Calculated properties

With r²SCAN, we obtain for HoGa [Cmcm] an average Bader volume of Ho of 18.9 Å^3 and an average Bader volume of Ga of 27.6 Å^3. With r²SCAN, we obtain for TaMoCo [Ima2] an average Bader volume of Ta of 14.6 Å^3, an average Bader volume of Mo of 16.1 Å^3 and an average Bader volume of Co of 13.0 Å^3. With r²SCAN, we obtain for Na2Cd3(P2O7)2 [P-1] an average Bader volume of Na of 8.8 Å^3, an average Bader volume of Cd of 14.4 Å^3, an average Bader volume of P of 2.8 Å^3 and an average Bader volume of O of 15.0 Å^3. Calculations on Ca2Ag3 [Cmce] with r²SCAN yield an average Bader volume of Ca of 16.1 Å^3 and an average Bader volume of Ag of 30.2 Å^3. With r²SCAN, we obtain for Bi24B2O39 [P1] an average Bader volume of Bi of 20.3 Å^3, an average Bader volume of B of 1.3 Å^3 and an average Bader volume of O of 14.2 Å^3. With r²SCAN+rVV10, we obtain for ZrTe2At2 [P-1] an average Bader volume of Zr of 15.3 Å^3, an average Bader volume of Te of 38.7 Å^3 and an average Bader volume of At of 46.5 Å^3. Calculations on Li3NbSe4 [Pmn21] with r²SCAN+rVV10 yield an average Bader volume of Li of 3.9 Å^3, an average Bader volume of Nb of 15.9 Å^3 and an average Bader volume of Se of 42.7 Å^3. Calculations on Hf4C3N [Pm-3m] with r²SCAN yield an average Bader volume of Hf of 11.0 Å^3, an average Bader volume of C of 13.8 Å^3 and an average Bader volume of N of 12.5 Å^3. With r²SCAN, we obtain for Ca3ZnGe5O14 [P321] an average Bader volume of Ca of 12.2 Å^3, an average Bader volume of Zn of 8.6 Å^3, an average Bader volume of Ge of 7.5 Å^3 and an average Bader volume of O of 14.2 Å^3. Calculations on CaLa2Pd9 [P4/mmm] with r²SCAN yield an average Bader volume of Ca of 11.6 Å^3, an average Bader volume of La of 17.9 Å^3 and an average Bader volume of Pd of 18.8 Å^3. Calculations on Rb2HgSe2 [Ibam] with r²SCAN+rVV10 yield an average Bader volume of Rb of 30.5 Å^3, an average Bader volume of Hg of 23.8 Å^3 and an average Bader volume of Se of 43.9 Å^3. Calculations on PdPt14Sn [Amm2] with r²SCAN yield an average Bader volume of Pd of 14.1 Å^3, an average Bader volume of Pt of 15.8 Å^3 and an average Bader volume of Sn of 13.1 Å^3. Calculations on Fr4O5Te [I4] with r²SCAN+rVV10 yield an average Bader volume of Fr of 37.3 Å^3, an average Bader volume of O of 16.8 Å^3 and an average Bader volume of Te of 11.7 Å^3. With r²SCAN, we obtain for Sr2PdPt4Sn3 [P-4m2] an average Bader volume of Sr of 18.6 Å^3, an average Bader volume of Pd of 20.2 Å^3, an average Bader volume of Pt of 25.8 Å^3 and an average Bader volume of Sn of 20.5 Å^3. Calculations on BaSrAuAs [F-43m] with r²SCAN+rVV10 yield an average Bader volume of Ba of 25.9 Å^3, an average Bader volume of Sr of 19.9 Å^3, an average Bader volume of Au of 33.7 Å^3 and an average Bader volume of As of 37.0 Å^3. Calculations on Li2CuP [P63/mmc] with r²SCAN yield an average Bader volume of Li of 3.5 Å^3, an average Bader volume of Cu of 17.6 Å^3 and an average Bader volume of P of 29.0 Å^3.